Computed values

When Ag2Cd2I3Cl3 in Cm, #8 is calculated with LDA, the unit-cell volume is 559.2 Å³ and the number of formula units Z is 2.
When YNi2Be3 in P6/mmm, #191 is calculated with r2SCAN+rVV10, the conventional cell volume (6 atoms) is 72.72 Å³ and the volume per atom is 12.12 Å³.